Calculated properties

Compound; Symmetry; System; Method; Remark; Result
NiTa2Br12; P-1; -; r²SCAN+rVV10; -; formation energy -1.18 eV atom⁻¹
Ti(AsO4)F (111) surface; C2/c; O-terminated, with F and AsO beneath; DFT-r2SCAN; -; E_surf 0.73 J/m²
KNa2Au3SbP; R3m; +1.6% biaxial strain in the (0001) plane, other dimensions held; DFT-r2SCAN; without LO-TO splitting; ω_max(Γ) 326 cm-1
Sr3CaCu4O8 (010) surface; Pmmm; terminated by a half-occupied layer of Cu4O4, with Sr3CaO4 beneath; DFT-r2SCAN; -; electron work function 5.02 eV
AuCuGa2O4; P-6m2; -; MACE-MPA-0+D3(BJ) (machine-learned potential); -; V/N 11.7 Å^3/atom
Ag2GaBO4; I-4; -; MACE-MPA-0 (machine-learned potential); -; lowest q = 0 optical phonon frequency ν_opt (minus sign if imaginary) 62.00 cm-1
NaMg3Si4O11F; C2; -; DFT-r2SCAN; -; "electric field gradient Vzz at F -2.04 ×10²¹ V/m²; EFG asymmetry parameter η at the F site 0.07"
Rb3Y2ScS6; C2/m; -; r²SCAN+rVV10; -; "electric field gradient Vzz at Y 2.50 ×10²¹ V/m²; EFG asymmetry parameter η at the Y site 0.03; electric field gradient Vzz at Sc 0.41 ×10²¹ V/m²; EFG asymmetry parameter η at the Sc site 0.21; magnitude of the Sc quadrupole coupling constant 2.16 MHz; highest nuclear quadrupole resonance frequency of scandium 0.461 MHz"
SrCoWO6; C2; -; r²SCAN+U; -; net magnetization 0.00 μB/atom
Ag4(SO4)Te; P213; -; DFT-r2SCAN; -; "energy above the convex hull 0.0 meV atom⁻¹; E_coh 3.56 eV atom⁻¹; D_calc 6.51 g/cm^3; formation enthalpy with spin-orbit coupling -0.750 eV atom⁻¹"
Ti4Ir5Cu; P4/mmm; -; DFT-r2SCAN; -; "⟨V_Bader⟩(Ti) 8.7 Å^3; ⟨V_Bader⟩(Ir) 20.0 Å^3; ⟨V_Bader⟩(Cu) 10.5 Å^3"
Sc3PtAu2; P4/mmm; -; DFT-r2SCAN; -; "width of the photon-energy range with hyperbolic dispersion 0.00 eV; mean imaginary part of the interband dielectric function from 800 to 2500 nm 17"
C8H14N4OS; P-1; -; r²SCAN+rVV10; -; "shortest H–N bond length 1.02 angstrom; shortest C–H bond length 1.09 angstrom; shortest C–O bond length 1.23 angstrom; shortest C–N bond length 1.30 angstrom; nearest-neighbour C–C distance 1.46 angstrom; shortest C–S bond length 1.74 angstrom"
Tl3BiPu2Se6; C2/m; -; r²SCAN+rVV10; -; spacing between the uppermost valence band and the next one of like spin 0.01 eV
chromium antimonate; Cmmm; at 600 K; r²SCAN+U; -; "phonon thermal conductivity along the a axis 19 W/m·K; κL along b 15 W/m·K; lattice thermal conductivity κl in the c direction 32 W/m·K"
Rb2Sb2Te3S; P1; -; r²SCAN+rVV10; -; "⟨V_Bader⟩(Rb) 30.3 Å^3; ⟨V_Bader⟩(Sb) 31.1 Å^3; ⟨V_Bader⟩(Te) 49.9 Å^3; ⟨V_Bader⟩(S) 35.4 Å^3"
Ca4Ga2N; I41/amd; (110) surface, 8.4 Å film; PET-OMAD-S (machine-learned potential); -; E_surf 0.77 J/m²
CrAsS; P2_13; -; r²SCAN shifted to the HSE06 gap; -; "refractive index extrapolated to infinite wavelength 3.50; electronic contribution to the dielectric constant 12.3; refractive index at 589 nm 4.44; direct optical absorption onset E_onset at 1 μm⁻¹ 2.18 eV; theoretical absorption onset energy minus bandgap 0.36 eV; direct optical absorption onset E_onset at 10 μm⁻¹ 2.32 eV"
Fe2GeP; P2_1/c; -; DFT-r2SCAN; -; bulk modulus 145 GPa
CaCu2F12; P-4m2; -; DFT-HSE06; -; theoretical band gap of the monolayer 2.44 eV
Cmcm ZrSi2(010) on F-43m SiGe(110); -; -; r²SCAN+rVV10 with HSE06 band edges; this method failed a lab check: a barrier's change between two metals on one substrate; "ΦBn 0.81 eV; ΦBp 0.20 eV"
MgScNO; Pbcm; at 4.5 GPa; LAK; doubtful; harmonic mean of the directional hole effective masses 0.526 mₑ
AgZn2GaTe4; I-42m; -; r²SCAN+rVV10 and r²SCAN; -; "highest thickness-shear piezoelectric coupling K² 0.1 %; maximum effective transverse piezoelectric coefficient e31,f 0.07 C/m2; maximum energy harvesting figure of merit 0.05 GPa"
Li4HgS3; Amm2; -; HSEsol; -; theoretical band gap 3.69 eV